Q: What does PBEsol+D3(BJ) give for AgLi2LaP2 [P-3m1]?
A: The unit cell volume is 100.5 Å³, the number of formula units Z is 1 and the volume per atom is 16.76 Å³.

Q: What does PBE+D3(BJ) give for Sn4Se5S3 [P3m1]?
A: The unit cell volume is 291.8 Å³, the number of atoms in the cell is 12 and the volume per atom is 24.32 Å³.

Q: What does rSCAN give for CsRbLi4As2 [Pmm2]?
A: The unit cell volume (8 atoms) is 210.1 Å³ and the volume per atom is 26.26 Å³.

Q: What does PET-OMat-S (machine-learned potential) give for In4Sb3PS4 [Cm] (remark: doubtful: it relaxed to a cell whose proportions differ from the given one's by over 8%)?
A: The cell volume V is 675.7 Å³ and the number of formula units Z is 2.

Task: estimate the DFT-r2SCAN result for GaAl2N3 [Cc].
Answer: cell volume V (Z = 4) 257.6 Å³

Q: What does DFT-r2SCAN give for Li3Zr3Se4S2 [Fddd]?
A: The conventional cell volume is 1828 Å³ and the number of atoms in the cell is 96.

Task: estimate the DFT-PBEsol result for SrZn2 [P6/mmm].
Answer: cell volume (3 atoms) 72.33 Å³

Task: estimate the HSE12s result for Fe3GaN [Cmcm] (remark: doubtful: it relaxed to a cell whose proportions differ from the given one's by over 8%).
Answer: unit cell volume (20 atoms) 262.4 Å³ and volume per atom 13.12 Å³

Q: What does r²SCAN+rVV10 give for KAs2BrCl6 [Cmc2_1]?
A: The unit cell volume (40 atoms) is 1152 Å³.

Q: What does PBEsol+D3(BJ) give for LiHgBr3 [C2/m]?
A: The unit cell volume (20 atoms) is 522.8 Å³ and the volume per atom is 26.14 Å³.

Task: estimate the PET-OMat-S (machine-learned potential) result for ZrPd3 [I4/mmm].
Answer: volume of the unit cell (8 atoms) 131.7 Å³

Q: What does r²SCAN+rVV10 give for Ba3ZrTi2O9 [Cm]?
A: The cell volume is 399.6 Å³ and the number of formula units Z is 2.